* Mo-Cr-Ir compound MoCrIr$_6$ in P4/mmm, No. 123: r2SCAN magnetisation 0.23 T, spin polarisation at Fermi level 43 %
* NiSi$_2$ (nickel disilicide) in Fm-3m, No. 225, under biaxial strain of +1% in the (001) plane: PBEsol resistivity times mean free path, ρλ (in the basal plane) 12.48 10⁻¹⁶ Ω m², resistivity times mean free path, ρλ (along c) 13.91 10⁻¹⁶ Ω m², energy relative to the unstrained cell 1.056 meV/atom, mean in-plane stress, positive in tension 1.496 GPa